{"formula": "strontium aluminum tantalate (Sr2AlTaO6)", "sg": "I4/m", "xc": "DFT-r2SCAN", "lowest optical phonon at the zone centre (negative if imaginary) [cm⁻¹]": 46.73, "mean electronic relative permittivity": 4.016, "long-wavelength refractive index (mean over directions)": 2.004, "birefringence (extraordinary less ordinary index)": 0.000}
{"formula": "Li3AmBr6", "sg": "C2", "xc": "r2SCAN+rVV10 shifted to the HSE06 gap", "calculated onset above band gap [eV]": 0.14, "onset of direct absorption at 10 per μm [eV]": 6.21, "direct absorption at 589 nm [per μm]": 0.00, "efficiency of an ideal solar cell 0.5 μm thick by direct absorption [%]": 6.7}
{"formula": "monoclinic zirconia", "sg": "P2_1/c", "case": "point defect Ce_Zr, growth conditions giving the lowest defect formation energy", "xc": "r2SCAN with HSE06 band edges", "remark": "further charges may be stable", "formation energy with Fermi level at valence band top (charge 0) [eV]": 0.83, "formation energy with Fermi level at valence band top (charge -1) [eV]": 4.59}
{"formula": "AgCu2SbTe4", "sg": "I-42m", "xc": "r2SCAN+rVV10", "resistivity times mean free path along worst axis [×10⁻¹⁶ Ω m²]": 135}
{"formula": "BaAu2ZnAl", "sg": "I-4m2", "xc": "DFT-r2SCAN", "reflectance (450 nm) [%]": 64, "reflectance (550 nm) [%]": 63, "reflectance (633 nm) [%]": 66, "reflectance (650 nm) [%]": 66}
{"formula": "La2Au6Al", "sg": "P-3m1", "case": "+0.8% uniaxial strain along [0001]", "xc": "DFT-r2SCAN", "density of states within about 0.2 eV of the Fermi level [states/eV per atom]": 0.417, "energy relative to the unstrained cell [meV/atom]": 0.312, "uniaxial stress, positive in tension [GPa]": 0.466}
{"formula": "SrEu2SbI3", "sg": "P4/mmm", "xc": "r2SCAN+rVV10", "quadrupole coupling size (Eu) [MHz]": 336, "highest NQR line (Eu) [MHz]": 101, "field gradient Vzz (Sb) [×10²¹ V/m²]": 0.19, "field gradient's asymmetry (Sb)": 0.00, "quadrupole coupling size (Sb) [MHz]": 2.45, "highest NQR line (Sb) [MHz]": 0.736}
{"formula": "Cs2NaHoI6", "sg": "I4/m", "xc": "DFT-HSE06", "remark": "4f levels left out", "calculated least direct gap [eV]": 4.45, "calculated band gap with spin-orbit coupling [eV]": 4.15, "calculated least direct gap with spin-orbit coupling [eV]": 4.15}